Computed values

r2SCAN+rVV10 predicts that CuLu₂NaSe₄ [#160] has a ΔEf of -1.63 eV/atom. r2SCAN predicts that RuZrSe [#216] (on the lattice of ZrRuTe) has a lowest zone-centre optic mode frequency (negative when imaginary) of 125.5 cm⁻¹. r2SCAN+U predicts that GaNiBO₄ [#63] has an electron effective mass of 0.41 m₀. r2SCAN predicts that Ni₄Ge₃Te [#25] has a DOS at the Fermi level of 0.62 per eV per atom. r2SCAN+U gives KMnPO4·H2O [Pmn21] a net magnetization of 0.00 μB per atom. r2SCAN predicts that Ir₂Ag₃LiO₆ [#12] has an optical dielectric constant (real part, 633 nm) of 9.6 and an imaginary dielectric function ε2(633 nm) of 4.2. HSE06 predicts that the (001) facet of ordered In₀.₅GaAl₀.₅S₃ [#15] (12.4 Å film) has a mean nearest-neighbour distance of 2.276 Å, a slab thickness between the outermost nuclei of 11.94 Å and a minimum distance between any two atoms of 2.171 Å. SevenNet-0 (machine-learned potential) predicts that In₈IrCu₃ [#221] (at 1.5 GPa) has a V/N of 21.4 A^3/atom. r2SCAN predicts that FeVP [#62] has an RMS atomic displacement (P, a axis, 298 K) of 0.057 Å, a root-mean-square displacement of phosphorus atoms along b at 298 K of 0.055 Å and a 298 K rms displacement ⟨u_c²⟩^(1/2) of phosphorus atoms of 0.058 Å. optB88-vdW gives LaYW2N6 [Amm2] a ΔH_mix relative to YWN₃ (Cmcm) and LaWN₃ (Cmcm) of 19.48 meV atom⁻¹. r2SCAN+rVV10 gives Ba2HfSe4 [I4/mmm] a bulk elastic modulus of 54 GPa. r2SCAN predicts that NbSrNO₂ [#99] (remark: without LO-TO splitting) has a top zone-centre optical mode of 834 cm⁻¹.